- Ge1 Ta1 (space group P2₁3, #198): r2SCAN meta-GGA E_hull 18 meV/atom, cohesive energy (E_coh) 6.23 eV atom⁻¹, DOS at EF 0.31 per eV per atom, γ_band 1.46 mJ/(mol K²), density 12.63 g/cm³, ΔEf with SOC -0.325 eV atom⁻¹
- ilmenite CdSnO3 (space group R-3): DFT (PBEsol) direction-averaged CLTE at room temperature 7.425 ×10⁻⁶ K⁻¹, overall Grueneisen parameter (T = 300 K) 1.219, Cp at room temperature 100.85 J/(mol K), standard entropy at 298.15 K 110.80 J/(mol K)
- Cu4 Ge1 (space group Imma, #74): r2SCAN meta-GGA E_hull 63 meV/atom, cohesive energy (E_coh) 3.83 eV atom⁻¹, DOS at EF 0.29 per eV per atom, γ_band 3.35 mJ/(mol K²), density 8.82 g/cm³
- Ag1 Pd3 Sr2 Zn4 (space group P4̄m2, #115): r2SCAN meta-GGA E_hull 36 meV/atom, cohesive energy (E_coh) 2.96 eV atom⁻¹, DOS at EF 0.38 per eV per atom, γ_band 8.9 mJ/(mol K²), density 7.13 g/cm³
- Au4 In1 Pb1 Ti6 (space group I4/mmm, #139): PBEsol+DMFT Sommerfeld coefficient γ 48.26 mJ/(mol K²)
- VMoCu2Al2 (space group P4mm): PBEsol+DMFT Sommerfeld coefficient γ 7.710 mJ/(mol K²)
- Ca2 Mo1 O6 Sc1 (space group C2/m, #12): PBEsol+DMFT Sommerfeld coefficient γ 25.57 mJ/(mol K²)
- theta-tantalum mononitride (TaN) (space group P6̄m2, #187): r²SCAN, harmonic phonon entropy at 298 K calculated with r2SCAN 34.2 J/(mol K), max. phonon frequency at q = 0 (r2SCAN, without NAC) 548 cm⁻¹, largest imaginary phonon frequency (r2SCAN, given as negative, 0 if none) 0 cm⁻¹, minimum optical phonon frequency at q = 0 (r2SCAN, imaginary given as negative) 530 cm⁻¹, r2SCAN phonon frequency averaged over all modes 382 cm⁻¹, ZPVE (r²SCAN) 71.0 meV/atom [lab value: TaN (phase not stated): standard entropy 42.7 J/(mol K) (298 K)]